Computed values

[HSE06, intrinsic part, bands filled at 300 K] RhBi₃ (space group No. 204): spin-Hall conductivity (SHC) at the HSE06 level = 127 ħ/e S/cm, collinear spin Hall conductivity from HSE06 with spins parallel to the spin current = 28 ħ/e S/cm